BiSbSe3 [No. 62] was studied in r2SCAN+rVV10, where its specific heat at constant volume at 298 K equals 0.214 J/g·K.
Within r2SCAN meta-GGA, K3Er2TmO6 [C2/m] is found to have a DOS effective mass md* of the conduction band of 1.5 m0, a CB effective density of states at 300 K of 4.5e+19 cm⁻³ and a CB1–CB2 separation of 0.78 eV.
The (11-20) surface of SrHgPb [P63mc] (7.5 Å film) was studied in DFT (PBEsol) (remark: doubtful: this method may have relaxed the cell to another structure than the given one), where its electron work function equals 3.69 eV.
Within r2SCAN + SOC, valence-band holes in swedenborgite (Be4NaSbO7) is found to have an absolute Seebeck coefficient S(T = 300 K) at doping level N = 1e+18 cm⁻³ of 769 uV/K, an absolute Seebeck coefficient S(T = 300 K) at doping level N = 1e+19 cm⁻³ of 571 uV/K, an absolute Seebeck coefficient S(T = 300 K) at doping level N = 1e+20 cm⁻³ of 373 uV/K and an absolute Seebeck coefficient S(T = 300 K) at doping level N = 1e+21 cm⁻³ of 178 uV/K.
Within B3LYP, nickel monoboride [No. 63] is found to have a unit-cell edge length a of 2.966 Å, a unit-cell parameter b of 7.357 Å and a c-axis lattice parameter of 2.985 Å. As measured, it has a = 2.93 Å (oC8, on the paper's own axes).
Within DFT-LDA, epsilon-FeSi [P213] (+1% biaxial strain in the (001) plane) (remark: doubtful: the gap is so narrow that the bands may be crossed or inverted) is found to have a calculated bandgap energy of 0.12 eV. In experiments on unstrained FeSi (cubic, P213), the band gap is 0.06 eV (approximate, below 100 K; gap closes at higher temperature).
KNaCuAs [Ama2] was studied in r2SCAN meta-GGA, where its ΔHf equals -0.43 eV atom⁻¹.
Within r2SCAN with HSE06 band edges, Ni_Sr in barium strontium oxide (Ba5SrO6) [No. 12] (under the most favorable growth conditions for the defect) is found to have a formation energy in the 0 charge state with the Fermi level at the valence band maximum of 1.60 eV, a formation energy in the -1 charge state with the Fermi level at the valence band maximum of 4.02 eV and a formation energy in the -2 charge state with the Fermi level at the valence band maximum of 7.17 eV.